Computed values

Au2GeV2Se4 (P21/c) was studied in r2SCAN+rVV10, where its cohesive energy equals 4.11 eV/atom, its ρ equals 8.39 g/cm3 and its ΔE_f with SOC equals -0.515 eV/atom.
Na3Ba2NpSe6 (C2/m, monoclinic) was studied in r2SCAN+rVV10, where its cohesive energy equals 4.09 eV/atom, its ρ equals 4.98 g/cm3 and its ΔE_f with SOC equals -1.680 eV/atom.
Within DFT (r2SCAN), Sr3Ca (Pmmm, orthorhombic) is found to have a cohesive energy of 1.85 eV/atom and a ρ of 2.37 g/cm3.
Sr4Ca3Ag2 (C2/m, monoclinic) was studied in DFT (r2SCAN), where its cohesive energy equals 2.25 eV/atom and its ρ equals 3.05 g/cm3.
NpGeI6 (C2/m, monoclinic) was studied in r2SCAN+rVV10, where its cohesive energy equals 2.99 eV/atom, its ρ equals 5.48 g/cm3 and its ΔE_f with SOC equals -0.770 eV/atom.
ScMnGa4 (Pmma, orthorhombic) was studied in DFT (r2SCAN), where its cohesive energy equals 3.49 eV/atom and its ρ equals 6.46 g/cm3.
Rb3AcU2Se6 (C2/m, monoclinic) was studied in r2SCAN+rVV10, where its cohesive energy equals 4.65 eV/atom, its ρ equals 5.90 g/cm3 and its ΔE_f with SOC equals -1.742 eV/atom.
PuAu2Zn (R-3m, rhombohedral) was studied in DFT (r2SCAN), where its cohesive energy equals 3.34 eV/atom, its ρ equals 14.04 g/cm3 and its ΔE_f with SOC equals -0.446 eV/atom.
Within AFQMC, CaGa2SiPN3 (Cm) is found to have a cohesive energy of 4.523 eV/atom.
Sr3N (P6_3/mcm, hexagonal) was studied in r2SCAN+rVV10, where its cohesive energy equals 3.18 eV/atom and its ρ equals 3.11 g/cm3.
Within r2SCAN+rVV10, Na3MnNp2Se6 (C2/m) is found to have a cohesive energy of 4.25 eV/atom and a ρ of 5.96 g/cm3.
Within DFT (r2SCAN), NaSr2MnH6 (Fm-3m, cubic) is found to have a cohesive energy of 2.62 eV/atom and a ρ of 3.81 g/cm3.